Calculated properties

[r2SCAN meta-GGA] Fe2WSi (P4/mmm): largest spin moment within a sphere = 2.07 μB
[r²SCAN+U+rVV10] V3SCl7 (Cm): largest spin moment within a sphere = 1.71 μB